Computed values

With r2SCAN+rVV10, we obtain for CH₆ClNO (Pbcm, orthorhombic) a principal component of the electric field gradient at the nitrogen site of 8.25 ×10²¹ V/m², a (V_xx − V_yy)/V_zz at the N site of 0.31, a magnitude of the N quadrupole coupling constant of 4.08 MHz, a highest-frequency N NQR line of 3.38 MHz, a principal component of the electric field gradient at the chlorine site of -3.65 ×10²¹ V/m² and a (V_xx − V_yy)/V_zz at the Cl site of 0.18.
With r2SCAN meta-GGA, we obtain for Nb₃Fe₈Ni (R3m, rhombohedral) a Nb 4d partial density of states at the Fermi level per eV per Nb atom of 1.37, a Fe 3d partial density of states at the Fermi level per eV per Fe atom of 0.65 and a Ni 3d partial density of states at the Fermi level per eV per Ni atom of 1.21.
Calculations on Ba₂LaSbO₆ (C2/m, monoclinic) with r2SCAN meta-GGA yield a calculated band gap of 4.79 eV.
Calculations on Ni₂CuZn₅ (I4/mmm, tetragonal) with r2SCAN+rVV10 yield an atomic volume of 12.1 A^3/atom.
With GFN1-xTB (tight binding), we obtain for HfIn₃N₄ (Pm3̄m, cubic) (+0.8% biaxial strain in the (110) plane) a lowest zone-center optical phonon frequency (negative if imaginary) of -196.9 cm-1.
With r2SCAN+rVV10, we obtain for CsRb₂KCl₄ (P2/m, monoclinic) a principal component of the electric field gradient at the cesium site of -2.85 ×10²¹ V/m², a (V_xx − V_yy)/V_zz at the Cs site of 0.21, a magnitude of the Cs quadrupole coupling constant of 0.236 MHz, a highest-frequency Cs NQR line of 0.050 MHz, a principal component of the electric field gradient at the potassium site of 0.40 ×10²¹ V/m² and a (V_xx − V_yy)/V_zz at the K site of 0.35.
With r2SCAN+U, we obtain for ZnMoF5 (P21/c) a d ln μ/d ln V of the magnetic moment μ of 0.00 and a B of 14.3 GPa.
With r2SCAN with HSE06 band edges, we obtain for Mg vacancy in diopside (CaMgSi2O6) (C2/c) (in the growth that favours it most) (remark: further charges may be stable) a defect formation energy E^f for a mid-gap Fermi level of 1.87 eV.
Calculations on K₂PuI₄Cl₂ (C2/m, monoclinic) with r2SCAN+U yield an atomic volume of 40.1 A^3/atom.
With r2SCAN meta-GGA, we obtain for Co₇Al₃ (C2/m, monoclinic) an unscreened plasma frequency of 5.40 eV, a √⟨v_F²⟩ of 5.06 ×10⁵ m/s, a ρλ of 11.1 ×10⁻¹⁶ Ω m², a smallest principal plasma frequency of 4.97 eV, a maximum plasma frequency of 5.92 eV and a resistivity scaling figure of merit ρλ for the best axis of 8.29 ×10⁻¹⁶ Ω m².
Calculations on the Mössbauer hyperfine parameters of 155Gd in KGd₂CuS₄ (Cmcm, orthorhombic) with r2SCAN meta-GGA yield a Gd isomer shift relative to the SmPd₃ source of 0.54 mm/s, a quadrupolar coupling constant at the Gd nucleus of 0.92 mm/s, a principal component of the electric field gradient at the gadolinium site of 2.09 ×10²¹ V/m² and a (V_xx − V_yy)/V_zz at the Gd site of 0.20.
Calculations on Ru substituting for V in AlVO4 (F-43m) (1 in 4) with DFT (PBEsol) yield an energy of substitution of 7.60 eV.
Calculations on Pt₃GeBi₂ (Cmcm, orthorhombic) with r2SCAN meta-GGA yield an elastic modulus c11 of 138 GPa, an elastic modulus c12 of 106 GPa, an elastic modulus c13 of 87.2 GPa, an elastic modulus c22 of 178 GPa, an elastic modulus c23 of 108 GPa and an elastic modulus c33 of 235 GPa.
With r2SCAN+rVV10, we obtain for Ba₂InTiSe₅ (Cmc2₁, orthorhombic) a bulk modulus of 43 GPa.
Calculations on MgZnO₂ (P3m1, trigonal) (-3% uniaxial strain along [11-20]) with rigid-ion Morse (force field) yield an energy difference ΔE with respect to the unstrained lattice of 3.294 meV/atom and a uniaxial normal stress (compression negative) of -3.048 GPa.
With r2SCAN+rVV10, we obtain for Na₃Ac₂PuTe₆ (C2/m, monoclinic) a ΔE_hull of 5 meV/atom, an energy of cohesion of 4.03 eV per atom, a density ρ of 6.05 g/cm3 and a formation energy per atom including spin-orbit coupling of -1.537 eV per atom.